Simulation summary

formula & symmetry & method & remark & result \\
\hline
C12H15NO4 & P-1 & r2SCAN+rVV10 & - & B/G 2.18; longitudinal elastic wave velocity (vl) 3.51 km/s; transverse wave speed cT 1.87 km/s; mean acoustic wave velocity 2.09 km/s; Debye temperature 306 K; κL,min 0.97 W m⁻¹ K⁻¹ \\
Ti₂AlC(0001)/As₂Te₃(100) & - & r2SCAN+rVV10 with HSE06 band edges & this method failed a lab check: a barrier's change between two metals on one substrate & electron injection barrier 0.56 eV; hole injection barrier 0.10 eV \\
La₂Ir₃RhSi₄ & P4̄m2 & r2SCAN & - & DOS within ~0.4 eV of EF 0.387 states/eV per atom \\
SrZn3Ga2 & C2/m & r2SCAN & - & formation energy per atom -0.3 eV per atom \\